DFT results

compound  symmetry  case  theory  result  experiment
SrRh$_2$  Fd$\bar{3}$m  -  PBE  D(E) averaged from about 0.2 eV below to about 0.2 eV above E$_F$ 1.184 states/eV per atom  -
body-centered cubic W(110) slab  -  film thickness 4.5 Å  PBE  D(E) averaged from about 0.2 eV below to about 0.2 eV above E$_F$ 1.009 states/eV per atom  -
hcp Zn  P6$_3$/mmc  +1.5% (11$\bar{2}$0) biaxial strain  r2SCAN  D(E) averaged from about 0.2 eV below to about 0.2 eV above E$_F$ 0.190 states/eV per atom; avg. Fermi velocity v$_F$ 15.02 10⁵ m/s; isotropically averaged Drude plasma energy 9.062 eV; ρ$_{0λ}$ averaged over transport directions 9.659 10⁻¹⁶ Ω m²; strain energy 3.600 meV atom⁻¹; average in-plane stress (tensile positive) 2.719 GPa  unstrained Zn (P63/mmc): plasma energy = 10 eV
NbSiC$_2$  P6$_3$mc  -  LDA  D(E) averaged from about 0.2 eV below to about 0.2 eV above E$_F$ 0.410 states/eV per atom; Voigt–Reuss–Hill shear modulus 85.03 GPa; E$_{VRH}$ 224.5 GPa; C11 373.7 GPa; C12 117.8 GPa; C13 118.8 GPa  -